Computed values

compound	space group	theory	result
tetragonal Fe₄CuPd₂Ni	P4/mmm, #123	EAM (force field)	conventional cell volume 100.7 Å³; number of formula units Z 1; volume per atom 12.59 Å³
trigonal LaGa₂Si₂	P3̄m1, #164	HSE06	conventional cell volume (Z = 1) 108.9 Å³; volume per atom 21.78 Å³
monoclinic Bi₂Sb₂Ga₂Te₉	C2/m, #12	rVV10	conventional cell volume 997.3 Å³; number of atoms in the cell 30; volume per atom 33.24 Å³
CsRb2NbSe3Te	Cm	HISS	conventional cell volume (Z = 2) 642.8 Å³
orthorhombic Zn₃AlPS₃	Amm2, #38	r²SCAN	conventional cell volume 316.3 Å³; number of formula units Z 2; volume per atom 19.77 Å³
tetragonal Ba₂VO₄	I4/mmm, #139	r²SCAN	conventional cell volume (Z = 2) 211.8 Å³
Pb4CdTe5	I4/m	r²SCAN	conventional cell volume 670.8 Å³; number of formula units Z 2; volume per atom 33.54 Å³
orthorhombic Y₃Sc₅	Pmm2, #25	r²SCAN	conventional cell volume 224.6 Å³; number of formula units Z 1
tetragonal Ge₂SeTe	P4/mmm, #123	PET-MAD-S 1.6 (machine-learned potential)	conventional cell volume 98.54 Å³; number of formula units Z 1